DFT results

Within r2SCAN, monoclinic ORa4S3 [C2/m] is found to have a hole mass (harmonic mean over directions) of 0.552 m_e, a highest zone-centre vibration of the computed cell of 269.5 cm⁻¹ and an energy of mixing from RaO and RaS in the P63/mmc structure of 87.97 meV/atom.

Within r2SCAN, Mg3Ag2Ga9 [Immm] is found to have an electrons per atom (filled shells, Ag 4d) of 9.7, a band centre from the Fermi level (filled shells, Ag 4d) of -5.95 eV, an electrons per atom (filled shells, Ga 4s) of 1.2, a band centre from the Fermi level (filled shells, Ga 4s) of -6.75 eV, an electrons per atom (filled shells, Ga 4p) of 2.5 and a band centre from the Fermi level (filled shells, Ga 4p) of -3.90 eV.

Within r2SCAN + spin-orbit coupling, monoclinic dibismuth tritelluride (Bi2Te3) [C2/m] (remark: The undoped crystal's own electrons and holes change the coefficient by 10 μV/K or more up to 10¹⁹ per cm³ at 300 K, up to 10²⁰ at 600 K and up to 10²⁰ at 900 K, and the second set's often at heavier doping and lower temperature too. Those values, of which some even have their sign reversed, hang on the gap, and on giving electrons and holes the same relaxation time. r2SCAN usually makes a gap too narrow. HSE06 gives these bands a gap of 0.13 eV) is found to have a undoped Seebeck coefficient (300 K) of -53 μV/K, a undoped Seebeck coefficient (600 K) of -36 μV/K and a undoped Seebeck coefficient (900 K) of -22 μV/K.

Within rVV10, monoclinic AsISe [C2/m] is found to have a formation energy of -0.35 eV per atom.

Within r2SCAN, rhombohedral Ba4Ir3O12Sc [R-3m] is found to have a volume of 14.0 Å³ per atom.

Within r2SCAN, monoclinic Au3MgZn [P21/m] is found to have a reflectance (450 nm) of 65 %, a reflectance (550 nm) of 79 %, a reflectance (633 nm) of 82 % and a reflectance (650 nm) of 83 %.

Within r2SCAN, orthorhombic FeMn2Sn3 [Cmmm] is found to have a largest atomic moment of 3.32 μB, a magnetisation of 0.00 T, a size of the spin polarisation at Fermi level of 0.00 % and a lead of parallel spins over the best other order of -8 meV per magnetic atom.

cubic GaYb [Pm-3m] was studied in HSE06 (remark: 4f levels left out), where its theoretical band gap equals 0.00 eV.

Within r2SCAN+rVV10 with HSE06 band edges, nitrogen replacing sulfur in orthorhombic Ba3S2Se5Th [Imm2] is found to have a transition level above valence band (+1/0) of 0.14 eV, a transition level below conduction band (+1/0) of 2.34 eV, a transition level above valence band (0/-1) of 1.10 eV and a transition level below conduction band (0/-1) of 1.38 eV.

Within r2SCAN with HSE06 band edges, the crystalline RhW/a-ZrO2 interface, with 4.5 interfacial O atoms per nm² (remark: a learned potential made the glass; doubtful) is found to have a hole barrier of 3.351 eV.

Within r2SCAN, orthorhombic BaHgS2 [Pmc21] is found to have a refractive indices for light polarised (along a) of 2.453, a refractive indices for light polarised (along b) of 2.475 and a refractive indices for light polarised (along c) of 2.493.

Pd6CuZn2 [Fmmm] was studied in r2SCAN, where its resistivity times mean free path along worst axis equals 11.3 ×10⁻¹⁶ Ω m².

Within BLYP, rhombohedral Ba2FN [R-3m] (+2.4% biaxial strain in the (0001) plane, other dimensions held) is found to have a theoretical smallest direct gap of 1.327 eV.

SrMoO4 [Cmcm] was studied in r2SCAN, where its electron density of states mass equals 1.6 m_e, its effective density of conduction states at 300 K equals 5.2e+19 per cm³, its distance to the next conduction band equals 0.31 eV, its hole mass equals 4.7 m_e, its hole density of states mass equals 5.8 m_e and its effective density of valence states at 300 K equals 3.5e+20 per cm³.

Within vdW-DF2, rhombohedral Br6Cu2Sn [R-3] (at 4 GPa) is found to have a lowest optical phonon at the zone centre (negative if imaginary) of 47.19 cm⁻¹.

C8H8CuN4NaO2Se4 [P21/c] was studied in r2SCAN+rVV10, where its theoretical least direct gap equals 0.67 eV.

Within mTASK, trigonal S6Sn2Zr [P-31m] is found to have a hole mass (harmonic mean over directions) of 1.202 m_e.

tetragonal magnesium indate (MgIn2O4) [P4122] was studied in r2SCAN, where its density equals 6.04 g/cm³, its energy above competing phases equals 27 meV/atom and its cohesive energy equals 4.69 eV/atom.

SrWN3 [P1] (at 600 K) was studied in r2SCAN, where its frequency below which heat is carried (50%) equals 64 cm-1 and its frequency below which heat is carried (90%) equals 155 cm-1.

Within HSE06 + spin-orbit coupling, monoclinic SSc2Se2 [C2/m] is found to have a undoped conductivity over relaxation time (best conducting, 900 K) of 0.0014 ×10¹⁸ per Ω m s, a undoped conductivity over relaxation time (second, 900 K) of 0.0014 ×10¹⁸ per Ω m s and a undoped conductivity over relaxation time (third, 900 K) of 0.0012 ×10¹⁸ per Ω m s.

Within r2SCAN, orthorhombic Ca5Pt6Y [Cmmm] is found to have a resistivity times mean free path along worst axis of 26.5 ×10⁻¹⁶ Ω m².

monoclinic BaO6Se2Zn [P21/c] (at 300 K) was studied in r2SCAN, where its frequency below which heat is carried (50%) equals 33 cm-1 and its frequency below which heat is carried (90%) equals 169 cm-1.

Within PBEsol, hexagonal AgSiSr [P63/mmc] is found to have a formation energy of -0.35 eV per atom.

tetragonal CoPd8Sc2Ti [P4/mmm] (double counting: fixed, bands: r2scan, kelvin: 600) was studied in r2SCAN+DMFT at 600 K with a fixed double counting, paramagnetic, where its paramagnet's gap by DMFT equals 0.0 eV.

Within r2SCAN, rhombohedral AgPt2Sr4 [R-3m] is found to have a permittivity at 633 nm (ε1) of -1.0 and a permittivity at 633 nm (ε2) of 16.

hexagonal ordered Li3As0.5Sb0.5 [P-6m2] was studied in r2SCAN, where its bulk modulus equals 32 GPa.

monoclinic Cl3HgK [C2/m] was studied in r2SCAN+rVV10, where its theoretical least direct gap equals 3.06 eV and its theoretical band gap with spin-orbit coupling equals 3.04 eV.

TiPdSi [P63mc] was studied in PET-OMat-S (machine-learned potential) (remark: without LO-TO splitting), where its highest zone-center phonon frequency equals 331 cm⁻¹.

Within a dielectric-dependent hybrid + spin-orbit coupling, the PbGe0.25Hf0.75O3–SrZrO3 heterointerface grown on SrZrO3(001) is found to have a hole barrier from the first layer into the second of 1.196 eV, a theoretical first layer's gap of 3.407 eV and a theoretical second layer's gap of 5.925 eV.

Within r2SCAN with HSE06 band edges, FeAl on α-Ga2O3(0001) (remark: this method failed its lab check) is found to have an electron barrier of -0.06 eV and a hole barrier of 4.69 eV.

orthorhombic Sn2Zr [Fddd] was studied in r2SCAN, where its phonon energy below which half of the resistivity at 77 K lies equals 13 meV.

Within r2SCAN+rVV10 shifted to the HSE06 gap, NaYBr4 [P2/m] is found to have an onset of direct absorption at 1 per μm of 4.71 eV, a theoretical onset above band gap of 0.31 eV, an onset of direct absorption at 10 per μm of 5.55 eV, a direct absorption at 589 nm of 0.00 per μm and an efficiency of an ideal solar cell 0.5 μm thick by direct absorption of 0.0 %.